Calculated properties

## hexagonal Na3Sb [P63/mmc]
derived from G₀W₀@r²SCAN (with r²SCAN's spin-orbit coupling added) results
calculated mismatch between 0.8 eV and the gap by G0W0 with spin-orbit coupling: 0.53 eV